DFT results

BaSrZrTiO6 (space group Pmm2, orthorhombic), under uniaxial strain of +1.5% in the [001] direction / GW (G0W0@PBEsol) / calculated bandgap 4.16 eV
Ge2SeCl2 (space group P-3m1, trigonal) / r2SCAN+D4 / ρ_calc 3.96 g/cm3 / energy relative to the most stable decomposition products 116 meV/atom
RbTaB2O6 (space group Cm, monoclinic) / r2SCAN / ρ_calc 4.49 g/cm3 / E_coh per atom 6.59 eV/atom
RbFe2As2 (space group I4/mmm, tetragonal) / r2SCAN+rVV10 / enthalpy of formation -0.35 eV/atom